## Ba2CaWO6 (I4/m), Li on Ca's site
HSE06 results
transition level above valence band (+1/-1): 1.00 eV
transition level below conduction band (+1/-1): 3.33 eV

## FeNi₃BaO₈ (C2/m)
r²SCAN+U and PBEsol+U results
electronic permittivity: 6.48
ionic permittivity: 6.34
refractive index: 2.55
birefringence: 1.060
reflectance below the gap: 0.190
electronic polarisability: 27.8 Å³ per formula unit

## CuZnGaSe3 (Cm), Ga vacancy
r²SCAN with HSE06 band edges results
remark: further charges may be stable
transition level above valence band (-2/-3): 1.16 eV
transition level below conduction band (-2/-3): 0.03 eV

## Al₂GaIn₂Sb₅ (R3m)
r²SCAN results
remark: doubtful: two programs disagree under PBEsol
lattice thermal conductivity along the c axis at 300 K: 9.224 W/(m K)

## Li3TaO4 (P2/c), at 300 K
r²SCAN results
lattice thermal conductivity within one 100 nm grain (a): 1.9 W/(m K)
lattice thermal conductivity within one 100 nm grain (b): 2.0 W/(m K)
lattice thermal conductivity within one 100 nm grain (c): 2.3 W/(m K)

## C₁₈H₁₀I₂N₂ (P2₁/c)
MVS results
mean electron mass: 3.31 electron masses

## RhCo₄ (I4/m), +2% biaxial strain parallel to (001), zero out-of-plane strain
PBEsol results
lowest optical phonon at the zone centre (negative if imaginary): 152.7 cm⁻¹

## CdCu₂SiSeTe₃ (Cm), -2% [100] uniaxial strain
r²SCAN results
energy relative to the unstrained cell: 2.236 meV/atom
uniaxial stress, positive in tension: -1.349 GPa

## L12-ordered Pt₃Co, single gallium impurity atom
r²SCAN results
remark: it replaces Co; with a chemical potential of -0.44 eV for the replaced atom
heat of solution from its element: -1.53 eV

## MgLi₄N₂ (R-3m)
PBEsol results
energy of formation: -0.4 eV per atom

## LaMgZn2 (Amm2)
MACE-MPA-0 (machine-learned potential) results
remark: doubtful: it relaxed to a cell whose proportions differ from the given one's by over 8%
lowest optical phonon at the zone centre (negative if imaginary): 82.09 cm⁻¹

## MnHgPoO₆ (P312)
r²SCAN results
energy above hull: 126 meV/atom
cohesive energy: 3.56 eV/atom
density: 8.01 g/cm³
formation energy with spin-orbit coupling: -0.932 eV/atom

## SnY₂Te₄ (P1), ordered, space group P1
WC results
remark: doubtful: it includes the strain energy of another functional's geometry
energy of formation: -1.1 eV per atom

## Bi₂In₃AgAu₃ (C222₁), in the unit cell of Au₃AgIn₃Sb₂
r²SCAN results
mean distance to the nearest neighbour: 2.801 Å

## WScN₃ (P2₁/m), oxygen incorporated on the nitrogen sublattice (O_N), Wyckoff 2e, x = 0.21, y = 0.25, z = 0.61
r²SCAN with HSE06 band edges results
unpaired electrons (charge +1): 0.00
unpaired electrons (charge 0): 1

## InPt₂Ti (Fm-3m)
GAM results
lowest optical phonon at the zone centre (negative if imaginary): 78.89 cm⁻¹